Simulation summary

Ti2PdNi3Al2 [P3m1]; PBEsol+DMFT; electronic heat capacity coefficient 17.656 mJ/(mol K²)
IrMn [P4/mmm]; PBEsol+DMFT; electronic heat capacity coefficient 21.70 mJ/(mol K²)
Ni8Sn [I4/mmm], -1.5% biaxial strain in the (001) plane; PBEsol+DMFT; electronic heat capacity coefficient 80.748 mJ/(mol K²)
V$_2$CrCo [P4/mmm], (110) surface plane, thickness t = 6.1 Å; PBEsol+DMFT; electronic heat capacity coefficient 31.836 mJ/(mol K²)